First-principles data

| Formula | Symmetry | Method | Result |
|---|---|---|---|
| tetragonal IrLa$_{2}$SrBa | P4/mmm | r2SCAN | ħω_p (intraband, unscreened) 2.50 eV; minimum principal-axis bare plasma energy ħω_p,min 2.29 eV; energy of the lowest-lying plasmon 9.74 eV; Q$_{LSP}$ (−ε′/ε″) at 633 nm 0.07; solar absorptance α$_{s}$ (opaque) 46 %; visible light transmittance of a 10 nm film 30 % |
| Cu3Sb | P63/mmc | r2SCAN | ħω_p (intraband, unscreened) 5.15 eV; minimum principal-axis bare plasma energy ħω_p,min 4.99 eV; energy of the lowest-lying plasmon 14.79 eV; Q$_{LSP}$ (−ε′/ε″) at 633 nm 0.71; solar absorptance α$_{s}$ (opaque) 32 %; visible light transmittance of a 10 nm film 21 % |
| monoclinic AlIn$_{2}$Y$_{2}$ | C2/m | r2SCAN | ħω_p (intraband, unscreened) 2.94 eV; minimum principal-axis bare plasma energy ħω_p,min 2.54 eV; energy of the lowest-lying plasmon 12.71 eV; solar absorptance α$_{s}$ (opaque) 46 %; visible light transmittance of a 10 nm film 26 %; width of the photon-energy range with hyperbolic dispersion 0.00 eV |
| trigonal CoGe$_{4}$ | P3$_{1}$21 | r2SCAN | ħω_p (intraband, unscreened) 1.89 eV; minimum principal-axis bare plasma energy ħω_p,min 1.25 eV; energy of the lowest-lying plasmon 18.12 eV; solar absorptance α$_{s}$ (opaque) 39 %; visible light transmittance of a 10 nm film 9 %; width of the photon-energy range with hyperbolic dispersion 0.00 eV |
| orthorhombic Zn$_{2}$Au$_{3}$Ag$_{2}$ | Immm | r2SCAN | ħω_p (intraband, unscreened) 7.25 eV; minimum principal-axis bare plasma energy ħω_p,min 6.30 eV; Q$_{LSP}$ (−ε′/ε″) at 633 nm 1.3; solar absorptance α$_{s}$ (opaque) 24 %; visible light transmittance of a 10 nm film 32 %; width of the photon-energy range with hyperbolic dispersion 0.00 eV |
| Ca3MgIn2 | P4/mmm | r2SCAN | ħω_p (intraband, unscreened) 5.30 eV; minimum principal-axis bare plasma energy ħω_p,min 5.18 eV; energy of the lowest-lying plasmon 10.44 eV; Q$_{LSP}$ (−ε′/ε″) at 633 nm 0.50; solar absorptance α$_{s}$ (opaque) 32 %; visible light transmittance of a 10 nm film 34 % |
| tetragonal InZn$_{2}$Rh | I4/mmm | r2SCAN | ħω_p (intraband, unscreened) 5.36 eV; minimum principal-axis bare plasma energy ħω_p,min 4.07 eV; energy of the lowest-lying plasmon 14.03 eV; solar absorptance α$_{s}$ (opaque) 45 %; visible light transmittance of a 10 nm film 24 %; width of the photon-energy range with hyperbolic dispersion 0.00 eV |
| monoclinic Zn$_{2}$Ag$_{3}$Ca$_{2}$ | C2/m | r2SCAN | ħω_p (intraband, unscreened) 5.03 eV; minimum principal-axis bare plasma energy ħω_p,min 3.94 eV; energy of the lowest-lying plasmon 9.12 eV; Q$_{LSP}$ (−ε′/ε″) at 633 nm 1.2; solar absorptance α$_{s}$ (opaque) 27 %; visible light transmittance of a 10 nm film 39 % |